DFT results

According to rVV10, InSbS3 in Cmc21 (uniaxially strained by -2.4% along [010]) has a calculated lowest direct band-gap energy E_dir of 1.058 eV. At the r2SCAN+U level, VP3O9 in P212121 shows a depth of the opposite-spin VBM below the overall VBM of 1.97 eV and a spin splitting between the conduction band edges of 1.28 eV.